r2SCAN+rVV10 run on Ar (111) on a MoSe2 (0001) substrate finished: work of separation = 0.136 J m⁻², closest atomic contact across the interface = 3.76 Å, interface dipole potential step ΔV = -0.0934 eV
r2SCAN+rVV10 run on ThSe (100) on a K2S (110) substrate (remark: this method failed a lab check: work of separation) finished: work of separation = 0.57 J m⁻²
r2SCAN+rVV10 run on LaOBr (001) on a Bi2Se3 (0001) substrate finished: work of separation = 0.191 J m⁻², closest atomic contact across the interface = 3.45 Å, interface dipole potential step ΔV = -0.0504 eV
r2SCAN+rVV10 run on Bi (0001) bonded to MoN (10−10) finished: work of separation = 0.70 J m⁻², work of adhesion (capped at twice the metal surface energy) = 0.62 J m⁻², Young–Dupré contact angle = 0 degrees, interfacial distance = 2.22 Å
r2SCAN+rVV10 run on Pnma MoGe2(001) on I-42d AgGaTe2(101) (remark: this method failed a lab check: work of separation) finished: work of separation = 1.51 J m⁻²
r2SCAN+rVV10 run on SiGe (110) on a PbTe (110) substrate finished: work of separation = 1.01 J m⁻², closest atomic contact across the interface = 2.58 Å, interface dipole potential step ΔV = 0.618 eV
r2SCAN+rVV10 run on Pm-3m TbHg(110) on Pnma BaCu2Se2(001) (remark: this method failed a lab check: work of separation) finished: work of separation = 2.06 J m⁻²
r2SCAN+rVV10 run on CuAu (101) bonded to Ti-terminated Ti2SC (0001) finished: work of separation = 3.97 J m⁻², work of adhesion (capped at twice the metal surface energy) = 2.81 J m⁻², Young–Dupré contact angle = 0 degrees, interfacial distance = 2.31 Å
r2SCAN+rVV10 run on cubic ZrO2 (110) on a TiPtSn (110) substrate finished: work of separation = 1.90 J m⁻², closest atomic contact across the interface = 1.80 Å, interface dipole potential step ΔV = -1.84 eV
r2SCAN+rVV10 run on CaGe2O5 (100) on a rhombohedral Al2O3 (01-12) substrate finished: work of separation = 1.32 J m⁻², closest atomic contact across the interface = 1.81 Å, interface dipole potential step ΔV = -0.302 eV
r2SCAN+rVV10 run on YB12 (110) on an Al (111) substrate, coincidence cell 3 finished: work of separation = 2.74 J m⁻², closest atomic contact across the interface = 2.06 Å, ΔΦ (YB12 relative to Al) = 0.519 eV
r2SCAN+rVV10 run on Ir(111) on TiN(110) (rock salt structure) finished: work of separation = 4.13 J m⁻², work of adhesion (capped at twice the metal surface energy) = 4.13 J m⁻², Young–Dupré contact angle = 65 degrees, interfacial distance = 2.09 Å
r2SCAN+rVV10 run on I4/mcm Zr2Ni(110) on Pm-3m YbIn(111) finished: work of separation = 3.25 J m⁻², closest atomic contact across the interface = 2.60 Å, ΔΦ (Zr2Ni relative to YbIn) = -0.66 eV
r2SCAN+rVV10 run on tetragonal MoO2 (100) on a MgTa2O6 (101) substrate (remark: this method failed a lab check: work of separation) finished: work of separation = 1.93 J m⁻²
r2SCAN+rVV10 run on Fm-3m NbN(100) on P-4m2 InGaP2(112) [zincblende (110)] (remark: this method failed a lab check: work of separation) finished: work of separation = 1.28 J m⁻²
r2SCAN+rVV10 run on B6As (10-11) on a BaSnO3 (110) substrate finished: work of separation = 2.43 J m⁻², closest atomic contact across the interface = 1.42 Å, interface dipole potential step ΔV = 1.00 eV
r2SCAN+rVV10 run on Ir (001) bonded to MoN (10−10) (remark: this method failed its lab check) finished: work of separation = 3.97 J m⁻², work of adhesion (capped at twice the metal surface energy) = 3.97 J m⁻², Young–Dupré contact angle = 83 degrees
r2SCAN+rVV10 run on Fm-3m Rb2Se(111) on Pnnm FeSe2(001) finished: work of separation = 0.37 J m⁻², closest atomic contact across the interface = 2.54 Å, interface dipole potential step ΔV = -2.71 eV
r2SCAN+rVV10 run on Rh (001) bonded to ThO2 (110) (remark: this method failed a lab check: a work of adhesion's change between two substrates) finished: work of separation = 1.78 J m⁻², work of adhesion (capped at twice the metal surface energy) = 1.78 J m⁻², Young–Dupré contact angle = 115 degrees
r2SCAN+rVV10 run on BiOBr (001) on a MgF2 (110) substrate finished: work of separation = 0.21 J m⁻², closest atomic contact across the interface = 2.87 Å, interface dipole potential step ΔV = -0.19 eV
r2SCAN+rVV10 run on Li (111) on a Nb2GaC (0001) substrate finished: work of separation = 2.36 J m⁻², closest atomic contact across the interface = 2.50 Å, ΔΦ (Li relative to Nb2GaC) = -1.46 eV
r2SCAN+rVV10 run on CuAl2 (110) on a TaS2 (0001) substrate, coincidence cell 2 finished: work of separation = 1.21 J m⁻², closest atomic contact across the interface = 2.26 Å, ΔΦ (CuAl2 relative to TaS2) = -1.51 eV
r2SCAN+rVV10 run on Sn (100) on a Sb2Te3 (0001) substrate (remark: this method failed a lab check: work of separation) finished: work of separation = 0.43 J m⁻²
r2SCAN+rVV10 run on SnS (100) on an Al4C3 (0001) substrate finished: work of separation = 0.54 J m⁻², closest atomic contact across the interface = 2.89 Å, interface dipole potential step ΔV = -0.04 eV
r2SCAN+rVV10 run on LaOF (100) on a BeS (110) substrate finished: work of separation = 0.875 J m⁻², closest atomic contact across the interface = 1.50 Å, interface dipole potential step ΔV = -2.12 eV
r2SCAN+rVV10 run on CaGeN2 (110) on a PbTe (111) substrate finished: work of separation = 0.69 J m⁻², closest atomic contact across the interface = 2.25 Å, interface dipole potential step ΔV = -0.42 eV
r2SCAN+rVV10 run on Fm-3m HfC(100) on P6/mmm YSi2(10-10) finished: work of separation = 1.92 J m⁻², closest atomic contact across the interface = 1.84 Å, ΔΦ (HfC relative to YSi2) = -0.421 eV
r2SCAN+rVV10 run on I41/amd WB(001) on R-3c Al2O3(01-12) (remark: this method failed a lab check: work of separation) finished: work of separation = 1.69 J m⁻²
r2SCAN+rVV10 run on RuAl(110) on ZrO2(101) (tetragonal zirconia structure) (remark: this method failed a lab check: a work of adhesion's change between two substrates) finished: work of separation = 1.51 J m⁻², work of adhesion (capped at twice the metal surface energy) = 1.51 J m⁻², Young–Dupré contact angle = 116 degrees
r2SCAN+rVV10 run on Fm-3m LiI(110) on I41/amd TiO2(101) finished: work of separation = 0.449 J m⁻², closest atomic contact across the interface = 1.95 Å, interface dipole potential step ΔV = 0.266 eV
r2SCAN+rVV10 run on Cu(111) on SnO2-ended BaSnO3(001) (cubic perovskite structure) (remark: this method failed a lab check: a work of adhesion's change between two substrates) finished: work of separation = 1.54 J m⁻², work of adhesion (capped at twice the metal surface energy) = 1.54 J m⁻², Young–Dupré contact angle = 100 degrees
r2SCAN+rVV10 run on SnS2 (0001) on a CaO2H2 (0001) substrate finished: work of separation = 0.258 J m⁻², closest atomic contact across the interface = 2.87 Å, interface dipole potential step ΔV = 0.357 eV